Calculated properties

We ran r2SCAN+U on Co2RbF6 [Imma, No. 74] and found that its net moment is 1.00 μB/formula unit.
We ran DFT-r2SCAN on Ni2Mg3Cu2O8 [C2/m, No. 12] and found that its magnetic moment is 0.00 μB per formula unit.